compound & space group & system & theory & result \\
\hline
CdHgSTe & P3m1 & +2.4% uniaxial strain along [0001] & Stillinger-Weber (force field) & E$_{strain}$ 3.458 meV atom⁻¹; σ (uniaxial, tension positive) 1.601 GPa \\
orthorhombic Ge2 Nb1 O6 Sc1 & Amm2 & ε$_{biax}$ = -3% in the (001) plane & PET-MAD-S 1.6 (machine-learned potential) & E$_{strain}$ 14.79 meV atom⁻¹; mean in-plane stress (negative in compression) -5.877 GPa \\
orthorhombic Ge1 Ni2 Si1 & Pmc2$_1$ & ε$_{biax}$ = +3% in the (001) plane & SevenNet-l3i5 (machine-learned potential) & E$_{strain}$ 9.442 meV atom⁻¹; mean in-plane stress (negative in compression) 3.998 GPa \\
tetragonal titanium orthosilicate & I-4m2 & ε_[110] = +1.2%, uniaxial & rigid-ion Morse (force field) & E$_{strain}$ 1.239 meV atom⁻¹; σ (uniaxial, tension positive) 3.248 GPa \\
monoclinic Pt1 S3 Se3 Sn2 & Cm & ε$_{biax}$ = +2.4% in the (001) plane & rVV10 & E$_{strain}$ 9.786 meV atom⁻¹; mean in-plane stress (negative in compression) 2.676 GPa \\
cubic aluminium phosphide & - & ε$_{biax}$ = +0.5% in the (001) plane & PET-OMat-S (machine-learned potential) & E$_{strain}$ 0.392 meV atom⁻¹; mean in-plane stress (negative in compression) 0.614 GPa \\
orthorhombic Ba1 O6 Sr1 Zr2 & Pmm2 & ε_[001] = +3%, uniaxial & MACE-MPA-0 (machine-learned potential) & E$_{strain}$ 5.956 meV atom⁻¹; σ (uniaxial, tension positive) 3.542 GPa \\
O2 S3 Se1 Ti1 Zr1 & - & ultrathin sheet, in-plane ε$_{xx}$ = ε$_{yy}$ = +1% & PET-OMat-S (machine-learned potential) & E$_{strain}$ 1.441 meV atom⁻¹; mean in-plane 2D stress (positive = tensile) 1.059 N/m \\